According to DFT-r2SCAN, Sc2Mo2C3 (C2/m) has a Re ε_r at 633 nm wavelength of 6.3 and an imaginary relative permittivity (2nk) at 633 nm of 18.

According to DFT-r2SCAN, LaRuIrGa2 (I-4m2) has a Re ε_r at 633 nm wavelength of 0.43 and an imaginary relative permittivity (2nk) at 633 nm of 21.

At the DFT-r2SCAN level, orthorhombic yttrium iridium antimonide YIrSb (Pnma, orthorhombic) shows a Re ε_r at 633 nm wavelength of 2.1 and an imaginary relative permittivity (2nk) at 633 nm of 12.

According to DFT-r2SCAN, hexagonal La3PtCu2In3 intermetallic (P-62m, hexagonal) has a Re ε_r at 633 nm wavelength of 2.5 and an imaginary relative permittivity (2nk) at 633 nm of 22.

At the DFT-r2SCAN level, MgZrIrPt (I-4m2) shows a Re ε_r at 633 nm wavelength of -3.7 and an imaginary relative permittivity (2nk) at 633 nm of 19.

At the DFT-r2SCAN level, trigonal bismuth palladium selenide BiPdSe (P3m1, trigonal) shows a Re ε_r at 633 nm wavelength of -5.5 and an imaginary relative permittivity (2nk) at 633 nm of 33.

According to DFT-r2SCAN, cubic Cu3Sn intermetallic (Pm-3m, cubic) has a Re ε_r at 633 nm wavelength of -19 and an imaginary relative permittivity (2nk) at 633 nm of 9.9.

According to DFT-r2SCAN, tetragonal thulium rhodium boride TmRh4B4 (P4_2/nmc, tetragonal) has a Re ε_r at 633 nm wavelength of -0.61 and an imaginary relative permittivity (2nk) at 633 nm of 20.

According to DFT-r2SCAN, tetragonal Hf2RuAu intermetallic (P4/mmm, tetragonal) has a Re ε_r at 633 nm wavelength of -2.4 and an imaginary relative permittivity (2nk) at 633 nm of 13.

According to DFT-r2SCAN, HfCo2Ni (P4/mmm) has a Re ε_r at 633 nm wavelength of 16 and an imaginary relative permittivity (2nk) at 633 nm of 35.

According to DFT-r2SCAN, rhombohedral Cu6In intermetallic (R-3, rhombohedral) has a Re ε_r at 633 nm wavelength of -12 and an imaginary relative permittivity (2nk) at 633 nm of 6.1.

At the DFT-r2SCAN level, Ca3Ag7Al2 (R-3m) shows a Re ε_r at 633 nm wavelength of -15 and an imaginary relative permittivity (2nk) at 633 nm of 10.

According to DFT-r2SCAN, MnCoAs (P-62m) has a Re ε_r at 633 nm wavelength of 3.0 and an imaginary relative permittivity (2nk) at 633 nm of 21.

At the DFT-r2SCAN level, Gd2MgGe2 (P4/mbm) shows a Re ε_r at 633 nm wavelength of 11 and an imaginary relative permittivity (2nk) at 633 nm of 17.

At the DFT-r2SCAN level, tetragonal LaNb2Al4 intermetallic (I4/mmm, tetragonal) shows a Re ε_r at 633 nm wavelength of 4.2 and an imaginary relative permittivity (2nk) at 633 nm of 17.

According to r2SCAN+rVV10, cubic praseodymium monobismuthide (Fm-3m, cubic) has a Re ε_r at 633 nm wavelength of 9.0 and an imaginary relative permittivity (2nk) at 633 nm of 12.

According to DFT-r2SCAN, orthorhombic BaNi2Al intermetallic (Pmmn, orthorhombic) has a Re ε_r at 633 nm wavelength of -1.4 and an imaginary relative permittivity (2nk) at 633 nm of 15.

According to r2SCAN+rVV10, rhombohedral palladium platinum telluride PdPtTe3 (R-3m, rhombohedral) has a Re ε_r at 633 nm wavelength of -13 and an imaginary relative permittivity (2nk) at 633 nm of 25.

According to r2SCAN+rVV10, tetragonal Ba2 O1 Sc2 Si2 (I4/mmm, tetragonal) has a Re ε_r at 633 nm wavelength of 5.6 and an imaginary relative permittivity (2nk) at 633 nm of 10.

At the DFT-r2SCAN level, tetragonal calcium copper zinc germanide CaCuZnGe2 (I-4m2, tetragonal) shows a Re ε_r at 633 nm wavelength of 2.0 and an imaginary relative permittivity (2nk) at 633 nm of 17.

According to DFT-r2SCAN, monoclinic Pd3Bi4 intermetallic (C2/m, monoclinic) has a Re ε_r at 633 nm wavelength of -13 and an imaginary relative permittivity (2nk) at 633 nm of 24.

According to DFT-r2SCAN, Y6SeS5 (C2/m) has a Re ε_r at 633 nm wavelength of -7.9 and an imaginary relative permittivity (2nk) at 633 nm of 3.1.

According to DFT-r2SCAN, MgIr5 (R32) has a Re ε_r at 633 nm wavelength of -3.1 and an imaginary relative permittivity (2nk) at 633 nm of 34.

According to DFT-r2SCAN, Sc4NiGa (P21/m) has a Re ε_r at 633 nm wavelength of -0.27 and an imaginary relative permittivity (2nk) at 633 nm of 18.